Calculated properties

C40 NbSi2 in P6422
functional: r2SCAN
volume of the unit cell (Z = 3): 131.0 Å³
volume per atom: 14.56 Å³

indium monotelluride in R3̄m, #166
functional: r2SCAN+D4
cell volume V (hexagonal axes, 12 atoms): 437.0 Å³

Sn₃SiO₈ in P3, #143
functional: SevenNet-0 (machine-learned potential)
unit cell volume: 268.4 Å³
number of formula units Z: 1

Pb₅SSe₄ in C2/m, #12
functional: r2SCAN+rVV10
unit-cell volume: 567.5 Å³
number of formula units Z: 2

ZrNbB₄ in Immm, #71
functional: r2SCAN
unit-cell volume (Z = 2): 116.8 Å³

C10H10N12O2Zn in P21/c
functional: r2SCAN+rVV10
unit cell volume: 679.7 Å³
number of formula units Z: 2
volume per atom: 9.710 Å³

Li2ClF in P4/mmm
functional: PET-OMAD-S (machine-learned potential)
cell volume (4 atoms): 50.89 Å³

Ni₆AlAs in P4/mmm, #123
functional: r2SCAN
unit cell volume (8 atoms): 88.16 Å³

rock-salt NaBr in Fm-3m
functional: TM
unit cell volume: 201.5 Å³
number of formula units Z: 4
volume per atom: 25.19 Å³

LaRuPbSi in P2₁/m, #11
functional: MACE-MPA-0 (machine-learned potential)
unit cell volume: 181.9 Å³
number of formula units Z: 2

InBN2 in P3m1
functional: PBEsol
unit cell volume: 84.57 Å³
number of atoms in the cell: 8
volume per atom: 10.57 Å³

Ga₂AsBi in P4̄m2, #115
functional: PBEsol
unit cell volume (4 atoms): 88.00 Å³
volume per atom: 22.00 Å³

Zn2STe in P3m1
functional: PET-MAD-S 1.6 (machine-learned potential)
cell volume V: 287.2 Å³
number of atoms in the cell: 12

CdCu2GeTeSe3 in Cm
functional: r2SCAN-L
conventional cell volume: 395.9 Å³
number of atoms in the cell: 16

SnHfO3 in P21/m
functional: PBEsol
cell volume V (10 atoms): 141.3 Å³

Hg₂Zn₃S₅ in Cm, #8
functional: r2SCAN
volume of the conventional unit cell: 440.1 Å³
number of formula units Z: 2

nissonite (Cu₂Mg₂(PO₄)₂(OH)₂·5H₂O)
functional: r2SCAN+rVV10
unit-cell volume (Z = 4): 1142 Å³

corundum-type gallium oxide
functional: r2SCANh
volume of the unit cell (hexagonal axes): 286.2 Å³
number of formula units Z: 6
volume per atom: 9.540 Å³

Be₂Cd₂SeTe₃ in Amm2, #38
functional: PBEsol
unit cell volume (16 atoms): 418.8 Å³
volume per atom: 26.18 Å³

AgInSn in R3m, #160
functional: PBEsol
remark: doubtful: it relaxed to a cell whose proportions differ from the given one's by over 8%
volume of the unit cell (hexagonal axes): 201.6 Å³
number of formula units Z: 3

Ta₄SnC₂P in P6̄m2, #187
functional: r2SCAN
cell volume: 116.7 Å³
number of formula units Z: 1

Na₂Mn₂PaTe₆ in C2/m, #12
functional: r2SCAN+rVV10
unit cell volume: 669.7 Å³
number of formula units Z: 2

Li2BaTe2 in P-3m1
functional: PBE
volume of the conventional unit cell: 157.7 Å³
number of atoms in the cell: 5

NiSn2 in Fm-3m
functional: MACE-MPA-0 (machine-learned potential)
volume of the conventional unit cell: 251.6 Å³
number of atoms in the cell: 12